## Cu2ZnGeSe2S2 (Pmn21), Sb on Ge's site
r2SCAN with HSE06 band edges results
unpaired electrons (charge +1): 0.00
unpaired electrons (charge 0): 1
unpaired electrons (charge -1): 0.00

## monoclinic In3Ga2P2Sb3 (C2)
HISS results
theoretical smallest direct gap: 1.299 eV
hole mass (harmonic mean over directions): 0.147 m_e